DFT results

monoclinic Rh₂Cm₅O₁₂ (C2/m) was studied in r2SCAN, where its ⟨q_Bader⟩(Rh) equals 1.62 e, its ⟨q_Bader⟩(Cm) equals 2.17 e and its ⟨q_Bader⟩(O) equals -1.18 e. monoclinic Ba₂LaInTe₄ (P2/m) was studied in r2SCAN+rVV10, where its electron occupation of the 5p subshell per barium atom equals 6.0, its centroid of the occupied Ba 5p PDOS (E_VBM = 0) equals -13.94 eV, its electron occupation of the 5d subshell per lanthanum atom equals 1.8, its electron occupation of the 4f subshell per lanthanum atom equals 0.2, its centroid of the occupied La 4f PDOS (E_VBM = 0) equals -2.03 eV and its electron occupation of the 5s subshell per indium atom equals 1.9. pyrochlore Dy₂V₂O₇ was studied in r2SCAN, where its width of the hyperbolic energy window equals 0.00 eV, its CIELAB chroma C*ab equals 3, its L* value equals 55, its red–green coordinate a* equals -3, its CIE b* equals -2 and its solar absorptance of a flat surface equals 79 %. Co2GaAs (Pmm2) was studied in r2SCAN, where its formation energy from the elements equals -0.12 eV atom⁻¹. tetragonal ThFe₂Si₂ (I4/mmm) was studied in r2SCAN, where its mean Bader atomic volume of thorium equals 21.1 Å³, its mean Bader atomic volume of iron equals 13.3 Å³ and its mean Bader atomic volume of silicon equals 17.2 Å³. Nb8CuRh7 (C2/m) (far pair) was studied in HSE06 (remark: doubtful: it includes the strain energy of another functional's geometry), where its E(pair) − E(isolated defects) equals 0.083 eV. tetragonal KSr₂AsO (P4/mmm) was studied in SevenNet-l3i5+D3(BJ) (machine-learned potential) (remark: without LO-TO splitting), where its top zone-centre optical mode equals 387 cm^-1. monoclinic CaZrI₆ (C2/c) was studied in r2SCAN+rVV10, where its mean Bader atomic volume of calcium equals 14.3 Å³, its mean Bader atomic volume of zirconium equals 14.3 Å³ and its mean Bader atomic volume of iodine equals 49.5 Å³. amorphous Si38As29Se33 was studied in r2SCAN with HSE06's shift (remark: a learned potential made the glass; this method failed a lab check: Tauc gap, between like materials), where its calculated Eg (Tauc) equals 1.666 eV. Within r2SCAN+rVV10, C19H12CoN4O4 (Cc) is found to have a formation energy from the elements of -0.18 eV atom⁻¹. Within r2SCAN+rVV10 with HSE06 band edges, a MgCl₂(0001)/SnO₂(100) junction is found to have a valence band step from SnO₂ to MgCl₂ of 0.03 eV and a conduction band step from SnO₂ to MgCl₂ of 4.18 eV. Within vdW-DF-C09, orthorhombic tantalum trisulfide (Cmcm) (remark: doubtful: it includes the strain energy of another functional's geometry) is found to have a formation energy from the elements of -1.21 eV atom⁻¹. hexagonal Au₆In₂SnSb (P-6m2) was studied in r2SCAN-L, where its density of states within about 0.2 eV of the Fermi energy equals 0.475 states/eV per atom. TiIrAl5 (P4/mmm) was studied in SCAN, where its formation energy from the elements equals -0.65 eV atom⁻¹. rhombohedral CoAuO₂ (R-3m) was studied in r2SCAN+U, where its 1D u_rms(Co) at 0 K equals 0.032 Å, its 1D u_rms(Au) at 0 K equals 0.029 Å and its 1D u_rms(O) at 0 K equals 0.047 Å. Within r2SCAN+rVV10, I4/mcm Ta2Si(112) on R-3m Al4C3(0001) (remark: this method failed a lab check: work of separation) is found to have a work of separation (WoS) of 2.11 J/m^2.